DFT results

We ran r2SCAN+rVV10 on triclinic C$_{20}$H$_{18}$N$_{2}$O$_{8}$ (#2) and found that its energy above the ground-state hull is 218 meV/atom, its cohesive energy is 5.11 eV atom⁻¹ and its crystal density is 1.60 g/cc. When TlZn2NpBr8 (R-3) is calculated with r2SCAN+rVV10, the energy above the ground-state hull is 73 meV/atom, the cohesive energy is 3.13 eV atom⁻¹, the crystal density is 5.35 g/cc and the DFT+SOC formation energy is -1.214 eV atom⁻¹. When monoclinic CdSeO$_{3}$ (#14) is calculated with r²SCAN, the energy above the ground-state hull is 0.0 meV/atom, the cohesive energy is 3.54 eV atom⁻¹ and the crystal density is 5.03 g/cc. We ran r²SCAN on monoclinic Ca$_{4}$CoNi$_{2}$C$_{5}$ (#12) and found that its energy above the ground-state hull is 12 meV/atom, its cohesive energy is 5.27 eV atom⁻¹ and its crystal density is 3.52 g/cc. We ran r2SCAN+U on monoclinic Na$_{2}$TiV$_{2}$O$_{6}$ (#12) and found that its energy above the ground-state hull is 6 meV/atom and its crystal density is 3.85 g/cc. When monoclinic CsLaCuCl$_{6}$ (#5) is calculated with r2SCAN+rVV10, the energy above the ground-state hull is 109 meV/atom, the cohesive energy is 3.88 eV atom⁻¹ and the crystal density is 3.09 g/cc. We ran r2SCAN+U on rhombohedral FeScF$_{6}$ (#148) and found that its energy above the ground-state hull is 8 meV/atom and its crystal density is 3.18 g/cc. When orthorhombic Rb$_{2}$AgSrCl$_{5}$ (#36) is calculated with r2SCAN+rVV10, the energy above the ground-state hull is 22 meV/atom, the cohesive energy is 3.62 eV atom⁻¹ and the crystal density is 3.43 g/cc. We ran r2SCAN+rVV10 on orthorhombic Cs$_{2}$MgS$_{2}$ (#72) and found that its energy above the ground-state hull is 0.0 meV/atom, its cohesive energy is 3.45 eV atom⁻¹ and its crystal density is 3.58 g/cc. We ran r2SCAN+rVV10 on C6H5ClN2O2 (P-1) and found that its energy above the ground-state hull is 431 meV/atom, its cohesive energy is 4.80 eV atom⁻¹ and its crystal density is 1.75 g/cc. We ran r2SCAN+rVV10 on monoclinic Tl$_{3}$YNp$_{2}$Se$_{6}$ (#12) and found that its energy above the ground-state hull is 2 meV/atom, its cohesive energy is 4.57 eV atom⁻¹, its crystal density is 7.72 g/cc and its DFT+SOC formation energy is -1.374 eV atom⁻¹. When orthorhombic FeAlO$_{3}$ (#62) is calculated with r2SCAN+U, the energy above the ground-state hull is 74 meV/atom and the crystal density is 4.89 g/cc. We ran r2SCAN+rVV10 on triclinic C$_{16}$H$_{17}$BrN$_{2}$O$_{4}$ (#2) and found that its energy above the ground-state hull is 257 meV/atom, its cohesive energy is 4.85 eV atom⁻¹ and its crystal density is 1.67 g/cc. When monoclinic GaSnBrCl$_{2}$ (#11) is calculated with r2SCAN+rVV10, the energy above the ground-state hull is 136 meV/atom, the cohesive energy is 2.99 eV atom⁻¹, the crystal density is 3.47 g/cc and the DFT+SOC formation energy is -0.863 eV atom⁻¹. When triclinic KAl$_{2}$Br$_{8}$ (#2) is calculated with r2SCAN+rVV10, the energy above the ground-state hull is 75 meV/atom, the cohesive energy is 3.08 eV atom⁻¹ and the crystal density is 3.26 g/cc. When tetragonal Sr$_{4}$Hf$_{3}$O$_{10}$ (#139) is calculated with r²SCAN, the energy above the ground-state hull is 30 meV/atom, the cohesive energy is 6.76 eV atom⁻¹, the crystal density is 7.05 g/cc and the DFT+SOC formation energy is -3.541 eV atom⁻¹. When triclinic C$_{12}$H$_{9}$AuCl$_{3}$N$_{3}$ (#2) is calculated with r2SCAN+rVV10, the energy above the ground-state hull is 302 meV/atom, the cohesive energy is 4.90 eV atom⁻¹, the crystal density is 2.49 g/cc and the DFT+SOC formation energy is -0.060 eV atom⁻¹. When monoclinic K$_{2}$Sc$_{2}$NpS$_{6}$ (#12) is calculated with r2SCAN+rVV10, the energy above the ground-state hull is 3 meV/atom, the cohesive energy is 5.06 eV atom⁻¹, the crystal density is 3.52 g/cc and the DFT+SOC formation energy is -1.997 eV atom⁻¹. When rhombohedral Rb$_{3}$Ac$_{3}$PuO$_{8}$ (#166) is calculated with r2SCAN+U, the energy above the ground-state hull is 37 meV/atom and the crystal density is 6.61 g/cc. When triclinic RbPuSiS$_{4}$ (#2) is calculated with r2SCAN+rVV10, the energy above the ground-state hull is 0.0 meV/atom, the cohesive energy is 4.65 eV atom⁻¹, the crystal density is 4.48 g/cc and the DFT+SOC formation energy is -1.541 eV atom⁻¹. We ran r2SCAN+rVV10 on orthorhombic C$_{6}$H$_{4}$INS$_{2}$ (#19) and found that its energy above the ground-state hull is 327 meV/atom, its cohesive energy is 4.74 eV atom⁻¹, its crystal density is 2.37 g/cc and its DFT+SOC formation energy is 0.114 eV atom⁻¹. When LiCa2CeTe4 (P2/m) is calculated with r2SCAN+rVV10, the energy above the ground-state hull is 28 meV/atom, the cohesive energy is 4.25 eV atom⁻¹, the crystal density is 4.84 g/cc and the DFT+SOC formation energy is -1.673 eV atom⁻¹. We ran r2SCAN+rVV10 on trigonal WMo$_{2}$Te$_{6}$ (#156) and found that its energy above the ground-state hull is 22 meV/atom, its cohesive energy is 4.16 eV atom⁻¹, its crystal density is 7.93 g/cc and its DFT+SOC formation energy is -0.205 eV atom⁻¹. We ran r2SCAN+rVV10 on monoclinic CsInCl$_{2}$ (#12) and found that its energy above the ground-state hull is 86 meV/atom, its cohesive energy is 3.16 eV atom⁻¹ and its crystal density is 3.74 g/cc.